* Co2 Ga1 Ge1 (Fm-3m): r2SCAN nearest neighbours (Co–Ga) 2.48 Å, nearest neighbours (Co–Ge) 2.48 Å
* C3 S3 Ta4 V2 (C2/c): r2SCAN resistivity times mean free path along worst axis 60.3 ×10⁻¹⁶ Ω m²
* Bi2Te3 on MoS2: HSE06 with r2SCAN's spin-orbit shift calculated lower sheet's gap 2.07 eV
* In3GaO6 (R-3), neutral O vacancy, site 18f at 0.02 0.2 0.4, O-rich: r2SCAN defect formation energy 4.4 eV
* Al1 Ga1 Mg1 S4 (I-4): r2SCAN shifted to the HSE06 gap onset of direct absorption at 1 per μm 4.29 eV, calculated onset above band gap 0.06 eV, onset of direct absorption at 10 per μm 4.74 eV, direct absorption at 589 nm 0.00 per μm, efficiency of an ideal solar cell 0.5 μm thick by direct absorption 0.0 %
* Cd1 Mg1 Te2 (Pmc21), conduction electrons: HSE06 + spin-orbit coupling highest power factor over relaxation time (with a coefficient of at least 100 microvolt per K, 900 K) 8.3 ×10¹⁰ W/(m K² s)
* Ga1 I1 Se1 (R3m): r2SCAN+D4 density 5.06 g/cm³, energy above competing phases 52 meV/atom [experiment: Ga1 I1 Se1 (phase not stated): density = 4.23 g/cm³]
* Ta3WO6 (R3), Ti substituting for Ta (site 3 of 3), 1 in 12: PBEsol+DMFT largest lasting moment of a d shell in the paramagnet 0.333 μB, largest instantaneous moment of a d shell 1.328 μB
* Ag1 O5 P1 Pd1 (P-1), evaluated at temperature T = 300 K: r2SCAN lattice thermal conductivity within one 100 nm grain (a) 2.1 W/(m K), lattice thermal conductivity within one 100 nm grain (b) 1.4 W/(m K), lattice thermal conductivity within one 100 nm grain (c) 1.9 W/(m K)
* C6H4Cl2N2NiO (P2/c): r2SCAN+rVV10 energy above hull 385 meV/atom, cohesive energy 4.87 eV/atom, density 2.27 g/cm³
* Rb2Ba6Sb5HO (I4/mcm): r2SCAN+rVV10 mean electron mass 1.60 electron masses
* cryolite-type sodium hexafluoroscandate, missing F atom, 4e site at (0.15, 0.18, 0.45), most favorable growth conditions for the defect: r2SCAN with HSE06 band edges formation energy with Fermi level in mid gap -1.64 eV
* BaLaCuTe2Se (Cmcm): r2SCAN+rVV10 bulk modulus 44 GPa
* LaAu2Sn2 (I4/mmm): r2SCAN unscreened plasma energy of free electrons 4.94 eV, least unscreened plasma energy over polarisations 2.07 eV, lowest plasmon 12.31 eV, plasmonic quality −ε1/ε2 at 633 nm 0.07, sunlight absorbed by an opaque piece 39 %, daylight through a 10 nm film 23 %
* F6 Ti1 Zr1(01-12) surface (R-3m), F termination above ZrTiF4, from the bulk band edges: HSE06 surface ionization energy 4.4 eV
* Li6 Nb1 O6 Rb1 (R-3m): r2SCAN mean electron mass 5.40 electron masses